Computed values

r2SCAN with HSE06 band edges run on monoclinic NaSi in C2/c, indium-for-silicon substitution, 8f (0.06, 0.2, 0.69), growth conditions giving the lowest defect formation energy finished: midgap formation energy = 0.93 eV
r2SCAN with HSE06 band edges run on K2NiF4-type Ca2SiO4, lithium-for-calcium substitution, growth conditions most conducive to defect formation (remark: further charges may be stable) finished: midgap formation energy = -0.08 eV
r2SCAN with HSE06 band edges run on ZnSiAsP in I212121, Si on Zn's site, in the growth that favours it most finished: midgap formation energy = 1.32 eV
r2SCAN with HSE06 band edges run on α-Al2O3 in R-3c, aluminum self-interstitial, growth conditions most conducive to defect formation (remark: further charges may be stable) finished: midgap formation energy = 2.94 eV
r2SCAN with HSE06 band edges run on monoclinic RbLaW2O8 in C2/m, zirconium-for-lanthanum substitution, growth conditions most conducive to defect formation (remark: further charges may be stable) finished: midgap formation energy = 0.72 eV
r2SCAN+rVV10 with HSE06 band edges run on AgAuTeSe3 in P21/m, F on Se's site, site 2e at 0.4 0.25 0.35, in the growth that favours it most finished: midgap formation energy = 1.89 eV
r2SCAN with HSE06 band edges run on α-PbO2-type GeO2 in Pbcn, Si on Ge's site, in the growth that favours it most finished: midgap formation energy = 0.77 eV
r2SCAN+rVV10 with HSE06 band edges run on Mg3ZnSe4 in P-43m, F on Se's site, in the growth that favours it most (remark: further charges may be stable) finished: midgap formation energy = 1.25 eV
r2SCAN with HSE06 band edges run on InSiP3 in Pnma, As on P's site, site 4c at 0.13 0.25 0.1, in the growth that favours it most finished: midgap formation energy = 0.18 eV
r2SCAN with HSE06 band edges run on LuBiO3 in Pnma, F on O's site, site 8d at 0.18 0.56 0.67, in the growth that favours it most (remark: further charges may be stable) finished: midgap formation energy = 0.52 eV
r2SCAN+rVV10 with HSE06 band edges run on SiSe2 in P21/c, As on Si's site, site 4e at 0.36 0.2 0.36, in the growth that favours it most finished: midgap formation energy = 0.90 eV
r2SCAN with HSE06 band edges run on cubic Zn4SeS3 in P-43m, samarium-for-zinc substitution, growth conditions most conducive to defect formation finished: midgap formation energy = 1.33 eV
r2SCAN+rVV10 with HSE06 band edges run on C20H14O2 in P-1, H vacancy, site 2i at 0.46 0.85 0.29, in equilibrium with the phases into which the crystal would decompose finished: midgap formation energy = 1.86 eV
r2SCAN with HSE06 band edges run on triclinic Ga27As26N in P1, oxygen-for-nitrogen substitution, growth conditions most conducive to defect formation finished: midgap formation energy = 0.69 eV
r2SCAN with HSE06 band edges run on O3-NaRhO2 in R-3m, rhodium antisite on the sodium site, growth conditions most conducive to defect formation (remark: further charges may be stable) finished: midgap formation energy = 2.35 eV
r2SCAN with HSE06 band edges run on orthorhombic Ca2VO4Cl in Pbcm, missing oxygen atom, Wyckoff 8e, fractional coordinates (0.46, 0.23, 0.62), defect formation energy minimized over allowed chemical potentials (remark: further charges may be stable) finished: midgap formation energy = 0.68 eV
r2SCAN with HSE06 band edges run on hexagonal ScAl3C3 in P63/mmc, cobalt-for-scandium substitution, growth conditions most conducive to defect formation (remark: further charges may be stable) finished: midgap formation energy = 2.91 eV
r2SCAN with HSE06 band edges run on Ca9CdO10 in C2/m, interstitial O, in the growth that favours it most finished: midgap formation energy = 2.42 eV
r2SCAN+rVV10 with HSE06 band edges run on HgCdS2 in Pna21, F on S's site, site 4a at 0.08 0.62 0.63, in the growth that favours it most (remark: further charges may be stable) finished: midgap formation energy = 0.52 eV
r2SCAN with HSE06 band edges run on Mg3HgS4 in P-43m, Li on Mg's site, in the growth that favours it most (remark: further charges may be stable) finished: midgap formation energy = 0.49 eV
r2SCAN with HSE06 band edges run on monoclinic LaTaO4 in P21/c, chlorine-for-oxygen substitution, Wyckoff 4e, fractional coordinates (0.45, 0.08, 0.79), defect formation energy minimized over allowed chemical potentials (remark: further charges may be stable) finished: midgap formation energy = 0.35 eV
r2SCAN with HSE06 band edges run on tetragonal GaAlP2 in P-4m2, magnesium-for-aluminum substitution, growth conditions most conducive to defect formation finished: midgap formation energy = 0.63 eV
r2SCAN with HSE06 band edges run on ZnSe2O5 in Pbcn, interstitial Zn, in equilibrium with the phases into which the crystal would decompose (remark: further charges may be stable) finished: midgap formation energy = 3.42 eV
r2SCAN with HSE06 band edges run on scheelite-type KIO4, missing oxygen atom, in equilibrium with the host's decomposition products (remark: further charges may be stable) finished: midgap formation energy = 0.01 eV